Simulation summary

| Compound | Space group | Method | Result |
|---|---|---|---|
| Ba2BiCu3O6 | P4/mmm | DFT-r2SCAN | D(EF) with spin-orbit interaction 0.17 per eV per atom |
| La3Ta2N6 | I4/mmm | DFT-r2SCAN | D(EF) with spin-orbit interaction 0.16 per eV per atom; atomisation energy per atom including spin-orbit effects 6.67 eV per atom |